r²SCAN gives CaAu2Sn7 in I4/mmm a formation energy of -0.10 eV per atom. r2SCAN with HSE06 band edges predicts that Yb(Ag) in Ag2ZnIn2S5 in Cm, no. 8 (position 2a, x/a = 0, y/b = 0, z/c = 0) (remark: further charges may be stable) has a transition level ε(+/2+) measured from the VBM of 0.31 eV and a transition level ε(+/2+) measured down from the CBM of 0.93 eV.